Simulation summary

- Co7Ag in Fm-3m: DFT (PBEsol) (remark: another spin order may be lower) total spin moment 11.47 μB/formula unit